DFT results

crystal  space group  method  result
tetragonal SrPbHf2O6  I-42m, No. 121  DFT (PBEsol)  cell volume (20 atoms) 270.9 Å³
AgAu3In4N4I4  C2  PET-MAD-S 1.6 (machine-learned potential)  cell volume (Z = 2) 777.5 Å³